First-principles data

When Ca$_2$MgIrO$_6$ in P2$_1$/c, #14 is calculated with HSE06 hybrid DFT, the calculated lowest direct bandgap is 1.63 eV.